Simulation summary

compound, symmetry, method, result
InCl, P63/mmc, r²SCAN+rVV10, unit cell volume 155.0 Å³; number of formula units Z 2; volume per atom 38.76 Å³
CdHgSe2, I-42d, DFT-r2SCAN, unit cell volume (16 atoms) 467.0 Å³
CsYHgSe3, Cmcm, DFT-r2SCAN, volume of the conventional unit cell 768.0 Å³; number of atoms in the cell 24; volume per atom 32.00 Å³
Li6CTe, P-6m2, DFT-PBE, volume of the conventional unit cell 126.9 Å³; number of atoms in the cell 8
In2GaN3, P3m1, DFT-PBEsol, volume of the conventional unit cell (6 atoms) 84.65 Å³
Ag8In, I4/mmm, DFT-r2SCAN, volume of the unit cell (Z = 2) 319.5 Å³
ZnScNb2N5, Cm, DFT-r2SCAN, cell volume (Z = 2) 218.3 Å³
α-ThSi2-type LaSi2, -, HSEsol, volume of the unit cell (12 atoms) 255.2 Å³
Au7Cu3, C2, EAM (force field), unit cell volume (Z = 2) 311.9 Å³
Ne, Fm-3m, DFT (LDA), volume of the unit cell 57.36 Å³; number of atoms in the cell 4
Ba3Ti2NbO9, P-3m1, r²SCAN+U, cell volume V (15 atoms) 197.2 Å³; volume per atom 13.15 Å³
Sr2MnCrAsO3, P4/nmm, DFT-r2SCAN, unit-cell volume (Z = 2) 251.2 Å³
Nb3Ru4Mo, P4/mmm, DFT-r2SCAN, cell volume 124.4 Å³; number of formula units Z 1; volume per atom 15.56 Å³
C10H4N2S2, P-1, r²SCAN+D3(BJ), unit cell volume (Z = 1) 221.8 Å³
Na2LuS2, P-3m1, vdW-DF-cx, cell volume 127.6 Å³; number of formula units Z 1
Li4ScHf2N5, P21/m, DFT-r2SCAN, unit cell volume (24 atoms) 243.4 Å³